{"formula": "Mn4N3", "sg": "I4/mmm", "xc": "r²SCAN, harmonic", "highest lattice vibrational frequency from the r2SCAN meta-GGA [cm-1]": 622, "lowest r2SCAN phonon frequency at zone-boundary points q = G/2 (negative if imaginary) [cm-1]": 122, "ω_upper/ω_lower of the lowest phonon gap (r2SCAN, 1 if none)": 1.09, "volumetric lattice heat capacity C_V/V at 298 K from r2SCAN harmonic phonons [MJ/(m³·K)]": 3.34}